Formula & Space group & Method & Cell volume V [Å³] & Number of atoms in the cell \\
\hline
InAl₃P₃As & Pm & DFT (LDA) & 173.5 & 8 \\